When HfN4Nb2Ta (P2/m, no. 10) is calculated with SCAN, the conventional cell volume (Z = 1) is 86.60 Å³.